DFT results

| Crystal | Symmetry | Functional | Result |
|---|---|---|---|
| ScGdCuO<sub>4</sub> | Cmcm | MACE-MPA-0 (machine-learned potential) | volume of the unit cell (Z = 4) 340.4 Å³ |
| AuCuIn<sub>4</sub> | P4/mmm | BEEF-vdW | volume of the unit cell 146.7 Å³; number of atoms in the cell 6; volume per atom 24.45 Å³ |